Computed values

r2SCAN shifted to the HSE06 gap gives LiAgTiF6 (space group P-31c) a refractive index at long wavelengths of 1.61, an electronic permittivity of 2.60, a refractive index at 589 nm of 1.65, a birefringence at long wavelengths of 0.013, a birefringence at 589 nm of 0.020 and a Abbe number of 25.